Calculated properties

We ran DFT (r2SCAN) on HoTl (Pm-3m) (remark: 4f moments left out) and found that its magnetic moment per atom is 0.00 μ_B/atom.

We ran DFT (r2SCAN) on CsZnGaSe3 (Amm2) and found that its magnetic moment per atom is 0.00 μ_B/atom.

When KYS2 (R-3m) is calculated with DFT (r2SCAN), the magnetic moment per atom is 0.00 μ_B/atom.

We ran DFT (r2SCAN) on Fe2CoIr (P4/mmm) and found that its magnetic moment per atom is 2.29 μ_B/atom.

We ran DFT-PBE on CsNi2Te2 (I4/mmm) and found that its magnetic moment per atom is 0.00 μ_B/atom.

We ran DFT-PBEsol on NaScAl6 (Fm-3m) and found that its magnetic moment per atom is 0.00 μ_B/atom.

We ran DFT-PBE on ScTiCrB6 (Pmma) and found that its magnetic moment per atom is 0.00 μ_B/atom.

When HgAs2O6 (P63/mcm) is calculated with r2SCAN+rVV10, the magnetic moment per atom is 0.00 μ_B/atom.

We ran r2SCAN+rVV10 on CsMo3S3 (P63/m) and found that its magnetic moment per atom is 0.00 μ_B/atom.

We ran DFT (r2SCAN) on Na4(CO3)F2 (C2) and found that its magnetic moment per atom is 0.00 μ_B/atom.

When K2Sr2Pt (R-3m) is calculated with r2SCAN+rVV10, the magnetic moment per atom is 0.00 μ_B/atom.

We ran DFT (r2SCAN) on SrTcO3 (Pm-3m) and found that its magnetic moment per atom is 0.00 μ_B/atom.

We ran hybrid DFT (HSE06) on Ba12Ho7AlO24 (R-3) (remark: 4f moments left out) and found that its magnetic moment per atom is 0.00 μ_B/atom.

When SrEuTe2 (R-3m) is calculated with DFT (r2SCAN), the magnetic moment per atom is 1.75 μ_B/atom.

We ran DFT (r2SCAN) on hP12-WB2 (P63/mmc) and found that its magnetic moment per atom is 0.00 μ_B/atom.

We ran hybrid DFT (HSE06) on Pb2ThO4 (P-3m1) and found that its magnetic moment per atom is 0.00 μ_B/atom.

When AuGaAl (F-43m) is calculated with DFT (r2SCAN), the magnetic moment per atom is 0.00 μ_B/atom.

We ran DFT-PBE on pre-perovskite PbTiO3 (I4/m) and found that its magnetic moment per atom is 0.00 μ_B/atom.

When BeGa2O4 (P21/m) is calculated with DFT (r2SCAN), the magnetic moment per atom is 0.00 μ_B/atom.

When YWC2 (P63/mmc) is calculated with DFT-PBE, the magnetic moment per atom is 0.00 μ_B/atom.

We ran DFT (r2SCAN) on Rh2VSn (I4/mmm) and found that its magnetic moment per atom is 0.00 μ_B/atom.

When NaInTe2 (I-42d) is calculated with DFT-PBE, the magnetic moment per atom is 0.00 μ_B/atom.

When braggite PdPt3S4 is calculated with DFT (r2SCAN), the magnetic moment per atom is 0.00 μ_B/atom.

We ran DFT (r2SCAN) on Ir2CoGe (I4/mmm) and found that its magnetic moment per atom is 0.55 μ_B/atom.